{"formula": "calcium metagermanate perovskite", "sg": "Pnma, No. 62", "case": "Sb_Ge center, optimal growth conditions for forming the defect", "xc": "r2SCAN with HSE06 band edges", "remark": "further charges may be stable", "defect formation energy at the valence band maximum (q = +1) [eV]": -2.56, "defect formation energy at the valence band maximum (q = 0) [eV]": 1.30}